Q: What does DFT-r2SCAN give for Ti6Cr7 (R-3m)?
A: The energy above the convex hull is 137 meV per atom, the energy of cohesion is 3.90 eV per atom, the DOS(E<sub>F</sub>) is 0.83 per eV per atom, the γ<sub>band</sub> is 25.3 mJ/(mol K²) and the ρ<sub>calc</sub> is 6.01 g/cc.

Q: What does DFT-r2SCAN give for cubic Sc<sub>6</sub>Al<sub>2</sub>CO (Fm-3m)?
A: The energy above the convex hull is 0.0 meV per atom, the energy of cohesion is 5.35 eV per atom, the DOS(E<sub>F</sub>) is 0.49 per eV per atom, the γ<sub>band</sub> is 11.5 mJ/(mol K²) and the ρ<sub>calc</sub> is 3.35 g/cc.

Task: estimate the DFT-r2SCAN result for orthorhombic Nb<sub>2</sub>Pd (Fmmm).
Answer: energy above the convex hull 0.0 meV per atom, energy of cohesion 5.90 eV per atom, DOS(E<sub>F</sub>) 0.66 per eV per atom, γ<sub>band</sub> 4.68 mJ/(mol K²) and ρ<sub>calc</sub> 9.64 g/cc

Q: What does PBEsol+DMFT give for ZrScFePd (I4/mmm)?
A: The linear specific heat coefficient γ is 11.220 mJ/(mol K²).